Calculated properties

r2SCAN meta-GGA run on SrO₂ in C2/c, (101̄) surface finished: surface energy per unit area = 0.5 J m⁻²
r2SCAN meta-GGA run on Hf₂IrAl₃ in Ama2, (211) surface finished: surface energy per unit area = 2.2 J m⁻²
r2SCAN meta-GGA run on YHf3O3N3 in R-3, (11-20) surface finished: surface energy per unit area = 1.5 J m⁻²
r2SCAN+D3(BJ)-ATM run on ordered Cd₀.₆Hg₀.₄Se₀.₂Te₀.₈ in R3m, (112̄0) surface, 9.1 Å film finished: surface energy per unit area = 0.3 J m⁻²
rev-vdW-DF2 run on LaIr₂GaGe in P4/nmm, (100) surface, 12.6 Å film (remark: doubtful: it includes the strain energy of another functional's geometry) finished: surface energy per unit area = 1.5 J m⁻²
r2SCAN+rVV10 run on PbYBiZrO6 in Pc, (010) surface finished: surface energy per unit area = 1.1 J m⁻²
r2SCAN meta-GGA run on SmMg₂H₇ in P4₁2₁2, (100) surface, H (out of MgH₂) termination above MgH (out of MgH₂), 2 H, H, H, Sm₂Mg₂H₂, H, H, 2 H, MgH₂, MgH₂ and 2 H finished: surface energy per unit area = 0.6 J m⁻²
r2SCAN meta-GGA run on Ti3P-type Nb₃Si in P4₂/n, (110) surface, Nb termination above Nb, Nb and Si finished: surface energy per unit area = 2.2 J m⁻²
r2SCAN+rVV10 run on Mo₂TeI₂ in Cmcm, (100) surface finished: surface energy per unit area = 0.1 J m⁻²
r2SCAN meta-GGA run on D022 TaGa₃, (110) surface finished: surface energy per unit area = 1.3 J m⁻²
DFT-LDA run on Hf₂PtNiSi₂ in R3m, (112̄0) surface, 4.2 Å film (remark: doubtful: it includes the strain energy of another functional's geometry) finished: surface energy per unit area = 2.3 J m⁻²
SCAN+rVV10 run on SrSbO₂Cl in P2₁/m, (010) surface, 6.2 Å film (remark: doubtful: it includes the strain energy of another functional's geometry) finished: surface energy per unit area = 0.6 J m⁻²
HSE06 hybrid DFT run on Zr3NbC2N2 in P-6m2, (11-20) surface, 6.3 Å film (remark: doubtful: it includes the strain energy of another functional's geometry) finished: surface energy per unit area = 3.0 J m⁻²
DFT (PBEsol) run on Sr3V2O8 in C2, (100) surface, 4.4 Å film finished: surface energy per unit area = 0.8 J m⁻²
r2SCAN+rVV10 run on LaPdSb2 in P4/nmm, (101) surface, ending in Sb over PdSb finished: surface energy per unit area = 0.9 J m⁻²
DFT (PBEsol) run on TiVN2 in R-3m, (10-14) surface finished: surface energy per unit area = 1.2 J m⁻²
r2SCAN meta-GGA run on Cs₂LuGaO₄ in I4̄, (101) surface finished: surface energy per unit area = 0.7 J m⁻²
r2SCAN meta-GGA run on Zr₃Sb in I4̄, (100) surface, ZrSb termination above Zr finished: surface energy per unit area = 1.7 J m⁻²
r2SCAN meta-GGA run on Fe2AuAl3 in P4/mmm, (100) surface, ending in half a plane of Al over Fe2Au finished: surface energy per unit area = 1.7 J m⁻²
MACE-MPA-0 (machine-learned potential) run on FeCo₄Pt in P6/mmm, (101̄0) surface, 13.8 Å film finished: surface energy per unit area = 2.2 J m⁻²
r2SCAN meta-GGA run on Sr₂Pd₂In in C2/c, (110) surface, half a layer of Sr termination above Pd finished: surface energy per unit area = 0.7 J m⁻²
DFT (PBEsol) run on Na7Au9S8 in C2, (10-1) surface finished: surface energy per unit area = 0.3 J m⁻²
r2SCAN meta-GGA run on ErHgSn in P6₃mc, (112̄0) surface finished: surface energy per unit area = 0.6 J m⁻²
HSE06 hybrid DFT run on NaCuZrTe3 in Pnma, (001) surface, 10.8 Å film finished: surface energy per unit area = 0.3 J m⁻²